| Formula | Space group | Theory | Remark | Magnetic moment [μB per formula unit] |
|---|---|---|---|---|
| Li-Sm-Zn compound Li5SmZn2 | P4/mmm, tetragonal | r2SCAN meta-GGA | 4f moments left out | 0.00 |
| Ba-Sr-Pt compound Ba3SrPt | C2/m, monoclinic | r2SCAN+rVV10 | - | 0.41 |